YAl7N8 (Cm), Mn on Y's site by r2SCAN, against HSE06's band edges → defect's donor level, below the conduction-band bottom 2.64 eV, defect's acceptor level, above the valence-band top 2.54 eV, defect's deepest level, from the nearer band edge 1.99 eV, peak of the defect's emission 1.84 eV, defect's classical barrier to capture 1.20 eV
strontium zirconium oxide Sr2Zr7O16 (#148), Mn in an interstitial position by r2SCAN, against HSE06's band edges → defect's donor level, below the conduction-band bottom 1.15 eV, defect's acceptor level, above the valence-band top 4.70 eV, defect's deepest level, from the nearer band edge 2.49 eV
magnesium beryllium selenide MgBeSe2 (#122), Si incorporated on the Se sublattice by r2SCAN, against HSE06's band edges → defect's donor level, below the conduction-band bottom 2.21 eV, defect's acceptor level, above the valence-band top 2.01 eV, defect's deepest level, from the nearer band edge 1.64 eV
ordered InAs0.5P0.5 (#115), Cu in an interstitial position by a hydrogen-like model (on r2SCAN+rVV10's band mass) (remark: a hydrogen-like estimate) → defect's donor level, below the conduction-band bottom 0.00 eV, defect's deepest level, from the nearer band edge 0.00 eV
Cu2BeSiTe4 (#82), H in an interstitial position by r2SCAN+rVV10, against HSE06's band edges → defect's donor level, below the conduction-band bottom 1.00 eV, defect's acceptor level, above the valence-band top 0.36 eV, defect's deepest level, from the nearer band edge 0.36 eV, formation energy of interstitial H⁺ at the valence-band top 1.57 eV
MgB7 (Imma), interstitial Fe by r2SCAN, against HSE06's band edges → defect's donor level, below the conduction-band bottom 0.82 eV, defect's acceptor level, above the valence-band top 2.11 eV, defect's deepest level, from the nearer band edge 0.82 eV
ilmenite-type magnesium metastannate, Mn incorporated on the Sn sublattice by r2SCAN, against HSE06's band edges → defect's donor level, below the conduction-band bottom 3.59 eV, defect's acceptor level, above the valence-band top 3.77 eV, defect's deepest level, from the nearer band edge 0.92 eV
zinc silicon nitride (#122), Ar in an interstitial position by r2SCAN, against HSE06's band edges → defect's donor level, below the conduction-band bottom 2.43 eV, defect's deepest level, from the nearer band edge 2.16 eV